Simulation summary

r2SCAN+rVV10 run on C18H14O3 (space group #2) finished: unit cell volume (Z = 2) = 617.4 Å³
DFT (PBE) run on SnK4S4 (space group #215) finished: volume of the unit cell (Z = 1) = 286.9 Å³
DFT (r2SCAN) run on MoWO6 (space group #99) finished: conventional cell volume = 112.5 Å³, number of atoms in the cell = 8, volume per atom = 14.07 Å³
DFT (PBEsol) run on Co5Rh3 (space group #10) finished: unit cell volume (Z = 1) = 94.33 Å³
vdW-DF3-opt1 run on V3Cu2 (space group I4/mmm) finished: unit-cell volume (10 atoms) = 123.6 Å³
PET-OMAD-S (machine-learned potential) run on PbSiP2 (space group #122) finished: volume of the unit cell (16 atoms) = 352.8 Å³, volume per atom = 22.05 Å³
DFT (r2SCAN) run on Hf2Al4C5 (space group R-3m) finished: conventional cell volume (hexagonal axes) = 389.7 Å³, number of formula units Z = 3, volume per atom = 11.81 Å³
PET-OMAD-S (machine-learned potential) run on Zn2SrAs2 (space group #164) finished: cell volume V = 109.1 Å³, number of formula units Z = 1, volume per atom = 21.83 Å³
PET-OMat-S (machine-learned potential) run on MgSc2C2 (space group P-3m1) finished: conventional cell volume (5 atoms) = 67.62 Å³
DFT (r2SCAN) run on Fe2Zn3GeS8 (space group #39) finished: conventional cell volume = 1174 Å³, number of formula units Z = 4, volume per atom = 20.96 Å³
DFT (r2SCAN) run on Pt3W (space group #194) finished: unit cell volume (8 atoms) = 122.2 Å³
vdW-DF-cx run on SnWSe4 (space group P2/m) finished: unit cell volume (Z = 1) = 144.3 Å³
r2SCAN+rVV10 run on ErNaCs2Cl6 (space group #225) finished: unit cell volume (40 atoms) = 1186 Å³
hybrid DFT (HSE06) run on lutetium tantalate (space group #13) finished: unit cell volume (12 atoms) = 148.5 Å³
r2SCAN+U run on Rh2FeNa3O6 (space group #12) finished: unit-cell volume = 256.3 Å³, number of formula units Z = 2, volume per atom = 10.68 Å³
DFT-LDA run on GaAlAsSb (space group P3m1) finished: unit cell volume = 100.2 Å³, number of atoms in the cell = 4
DFT (r2SCAN) run on Nb6IrGa (space group Pm-3) finished: unit-cell volume = 136.8 Å³, number of formula units Z = 1, volume per atom = 17.10 Å³
hybrid DFT (HSE06) run on GaIrTiSc (space group #99) finished: volume of the conventional unit cell = 66.05 Å³, number of atoms in the cell = 4
DFT-LDA run on Ga2Cu2ScY (space group #164) finished: cell volume V (Z = 1) = 100.9 Å³
rSCAN run on tungsten finished: cell volume V = 31.44 Å³, number of atoms in the cell = 2
DFT (PBEsol) run on In3GaP3Bi (space group #8) finished: volume of the conventional unit cell (Z = 2) = 425.5 Å³, volume per atom = 26.59 Å³
r2SCAN+U run on Cr3KO8 (space group #164) finished: unit-cell volume = 180.2 Å³, number of formula units Z = 1, volume per atom = 15.02 Å³
DFT (r2SCAN) run on Cs4SeS5 (space group Cm) finished: unit cell volume = 710.5 Å³, number of formula units Z = 2
DFT (r2SCAN) run on Al10MgNa2O16F2 (space group #156) finished: unit-cell volume (31 atoms) = 353.7 Å³, volume per atom = 11.41 Å³
r2SCAN+rVV10 run on titanium trisulfide (space group #11) finished: cell volume V (8 atoms) = 148.6 Å³, volume per atom = 18.58 Å³
DFT (r2SCAN) run on Mo2FeCdO8 (space group #82) finished: unit-cell volume = 280.1 Å³, number of atoms in the cell = 24, volume per atom = 11.67 Å³
r2SCAN+rVV10 run on yttrium metaborate (space group #2) finished: unit-cell volume (Z = 2) = 202.8 Å³
hybrid DFT (HSE06) run on GaNb (space group #63) finished: unit cell volume (Z = 4) = 131.2 Å³
DFT (r2SCAN) run on CuCo2Ca2O5 (space group #38) finished: unit cell volume = 235.5 Å³, number of atoms in the cell = 20
DFT (r2SCAN) run on zinc-blende AlAs (space group F-43m) finished: volume of the conventional unit cell = 182.9 Å³, number of formula units Z = 4
PBE+D3(BJ) run on W3MoTe8 (space group #6) finished: unit cell volume (12 atoms) = 294.9 Å³, volume per atom = 24.57 Å³
DFT (r2SCAN) run on TlMgO6Cl (space group #149) finished: unit-cell volume (9 atoms) = 97.90 Å³